Computed values

DFT-r2SCAN gives NaLiSnO3 (C2) a cell volume (24 atoms) of 321.1 Å³ and a volume per atom of 13.38 Å³.
DFT-r2SCAN gives Al5P3S3 (Pmm2) a unit cell volume (11 atoms) of 234.6 Å³ and a volume per atom of 21.33 Å³.
PET-MAD-S 1.6 (machine-learned potential) predicts that CaMgHg2Al2 (C2/m) has a unit cell volume of 258.1 Å³ and a number of formula units Z of 2.
DFT-r2SCAN predicts that Np2Rh2Sn (P4/mbm) has a cell volume of 211.6 Å³ and a number of atoms in the cell of 10.
PBEsol+D3 gives TeSbCl (P3m1) (remark: doubtful: it relaxed to a cell whose proportions differ from the given one's by over 8%) a unit cell volume (Z = 1) of 86.70 Å³.
DFT-r2SCAN gives VZn3 (Pm-3m) a volume of the unit cell (Z = 1) of 54.47 Å³.
DFT-PBEsol gives LaScPd2SnTe (P-4m2) a volume of the unit cell (Z = 1) of 141.2 Å³.
AFQMC predicts that zinc-blende BP (F-43m) has a unit-cell volume of 93.06 Å³, a number of atoms in the cell of 8 and a volume per atom of 11.63 Å³.
DFT-r2SCAN gives CmNi2 (Fd-3m) (remark: not the ground state) a volume of the unit cell (24 atoms) of 365.4 Å³.
DFT-PBEsol predicts that WMo2Cr (P4/mmm) has a volume of the conventional unit cell (4 atoms) of 57.94 Å³.
DFT-r2SCAN predicts that LaZn2Ge2 (P4/nmm) has a cell volume V of 198.9 Å³ and a number of formula units Z of 2.
MACE-MPA-0 (machine-learned potential) predicts that Ba3SrZn2O6 (C2) has a volume of the unit cell of 421.7 Å³ and a number of atoms in the cell of 24.